Computed values

1. LiAcTeF2 (R-3m, no. 166): DD-RSH-CAM with spin-orbit coupling calculated band gap 4.3 eV
2. SrAc2Te7 (Cmmm, no. 65): r2SCAN+rVV10 least plasma energy over polarisations 0.36 eV, share of sunlight that a flat surface absorbs 46 %, plasmonic quality −ε1/ε2 at 555 nm 0.63, reflectance at 555 nm 62 %, contrast of the reflectance between polarisations at 555 nm 59 points